DFT results

CaCO3(10-11) deposited on Li3PO4(100) was studied in r2SCAN+rVV10 with HSE06 band edges, where its valence-band edge of CaCO3 above that of Li3PO4 equals 0.13 eV and its conduction-band edge of CaCO3 above that of Li3PO4 equals -0.70 eV.
Within r2SCAN+rVV10 with HSE06 band edges, P63mc GaN(11-20) on Pbca HfO2(011) is found to have a valence-band edge of GaN above that of HfO2 of 1.68 eV and a conduction-band edge of GaN above that of HfO2 of -1.13 eV. Experimentally, the interface of GaN with HfO2 has a valence band offset of 0.3 eV (in size) and a conduction band offset of 1 eV (HfO2's edge is the higher, plasma-enhanced ALD film, in situ XPS/UPS).
Within r2SCAN+rVV10 with HSE06 band edges, MoSe2(0001) deposited on RbLuO2(0001) is found to have a valence-band edge of MoSe2 above that of RbLuO2 of -0.479 eV and a conduction-band edge of MoSe2 above that of RbLuO2 of -4.25 eV.
Within r2SCAN+rVV10 with HSE06 band edges, K2Se3(010) deposited on Cu2ZnSnS4(100), coincidence cell 2 is found to have a valence-band edge of K2Se3 above that of Cu2ZnSnS4 of -0.665 eV and a conduction-band edge of K2Se3 above that of Cu2ZnSnS4 of -0.511 eV.
HfSiO4(100) deposited on KMgF3(100) was studied in r2SCAN+rVV10 with HSE06 band edges, where its valence-band edge of HfSiO4 above that of KMgF3 equals 2.04 eV and its conduction-band edge of HfSiO4 above that of KMgF3 equals -0.46 eV.
Within r2SCAN+rVV10 with HSE06 band edges, SnSe(010) [Cmcm] deposited on LiRhO2(10-14) is found to have a valence-band edge of SnSe above that of LiRhO2 of 0.98 eV and a conduction-band edge of SnSe above that of LiRhO2 of -1.91 eV.
cubic CdSe(110) deposited on ZnSnAs2(110) was studied in r2SCAN+rVV10 with dielectric-dependent hybrid r2SCAN band edges (remark: not checked against measurements), where its valence-band edge of CdSe above that of ZnSnAs2 equals -1.11 eV and its conduction-band edge of CdSe above that of ZnSnAs2 equals 0.02 eV.
ZnSe(110) deposited on SrS(100) was studied in r2SCAN+rVV10 with HSE06 band edges, where its valence-band edge of ZnSe above that of SrS equals -0.144 eV and its conduction-band edge of ZnSe above that of SrS equals -1.22 eV.
ZnIn2Te4(100) deposited on InP(110) was studied in r2SCAN+rVV10 with HSE06 band edges, where its valence-band edge of ZnIn2Te4 above that of InP equals 0.143 eV and its conduction-band edge of ZnIn2Te4 above that of InP equals 0.207 eV.
Within r2SCAN+rVV10 with HSE06 band edges, Fm-3m LaN(100) on P4mm BaTiO3(100) is found to have a valence-band edge of LaN above that of BaTiO3 of 1.48 eV and a conduction-band edge of LaN above that of BaTiO3 of -1.16 eV.
Within r2SCAN+rVV10 with HSE06 band edges, LuNbO4(010) deposited on SrIn2P2(0001) is found to have a valence-band edge of LuNbO4 above that of SrIn2P2 of -4.03 eV and a conduction-band edge of LuNbO4 above that of SrIn2P2 of 0.18 eV.
MoO3(100) deposited on YOF(0001) was studied in r2SCAN+rVV10 with HSE06 band edges, where its valence-band edge of MoO3 above that of YOF equals -2.01 eV and its conduction-band edge of MoO3 above that of YOF equals -5.47 eV.
P42/mmc PtS(101) on P-421m BaTe3(001) was studied in r2SCAN+rVV10 with HSE06 band edges, where its valence-band edge of PtS above that of BaTe3 equals -0.03 eV and its conduction-band edge of PtS above that of BaTe3 equals 0.15 eV.
Within r2SCAN+rVV10 with HSE06 band edges, Pnma LaYO3(100) on Pa-3 PtP2(110) is found to have a valence-band edge of LaYO3 above that of PtP2 of -2.11 eV and a conduction-band edge of LaYO3 above that of PtP2 of 2.48 eV.
Within r2SCAN+rVV10 with HSE06 band edges, TiO2(100) [P42/mnm] deposited on SrSe(100) is found to have a valence-band edge of TiO2 above that of SrSe of -2.43 eV and a conduction-band edge of TiO2 above that of SrSe of -2.00 eV.
Within r2SCAN+rVV10 with HSE06 band edges, P31c Si3N4(10-10) on I41/a SrWO4(001) is found to have a valence-band edge of Si3N4 above that of SrWO4 of 2.85 eV and a conduction-band edge of Si3N4 above that of SrWO4 of 3.04 eV.
tetragonal HfO2(100) deposited on Sc2O3(110) was studied in r2SCAN+rVV10 with HSE06 band edges, where its valence-band edge of HfO2 above that of Sc2O3 equals -0.05 eV and its conduction-band edge of HfO2 above that of Sc2O3 equals 0.57 eV.
Within r2SCAN+rVV10 with HSE06 band edges, hexagonal CuAlO2(11-20) deposited on SnO2(101) is found to have a valence-band edge of CuAlO2 above that of SnO2 of 2.09 eV and a conduction-band edge of CuAlO2 above that of SnO2 of 2.74 eV.
Within r2SCAN+rVV10 with HSE06 band edges, Si(110) deposited on GdGaO3(001) (remark: 4f levels left out) is found to have a valence-band edge of Si above that of GdGaO3 of 2.65 eV and a conduction-band edge of Si above that of GdGaO3 of -2.06 eV.
Within r2SCAN+rVV10 with HSE06 band edges, CaF2(110) deposited on GaAs(110) is found to have a valence-band edge of CaF2 above that of GaAs of -5.63 eV and a conduction-band edge of CaF2 above that of GaAs of 2.55 eV.
BiScO3(010) deposited on GaAs(110) was studied in r2SCAN+rVV10 with HSE06 band edges, where its valence-band edge of BiScO3 above that of GaAs equals -1.93 eV and its conduction-band edge of BiScO3 above that of GaAs equals 0.35 eV.
InP(110) deposited on AlInAs2(112) [zincblende (110)], coincidence cell 2 was studied in r2SCAN+rVV10 with HSE06 band edges (remark: not checked against measurements), where its valence-band edge of InP above that of AlInAs2 equals -0.23 eV and its conduction-band edge of InP above that of AlInAs2 equals -0.25 eV.
Pmc21 ScAlN2(010) [wurtzite (10-10)] on C2/m ZnV2O6(001) was studied in r2SCAN+rVV10 with HSE06 band edges, where its valence-band edge of ScAlN2 above that of ZnV2O6 equals 1.08 eV and its conduction-band edge of ScAlN2 above that of ZnV2O6 equals 1.70 eV.
Within r2SCAN+rVV10 with HSE06 band edges, La2O2Te(101) deposited on CuNbO3(110) is found to have a valence-band edge of La2O2Te above that of CuNbO3 of 1.78 eV and a conduction-band edge of La2O2Te above that of CuNbO3 of 2.16 eV.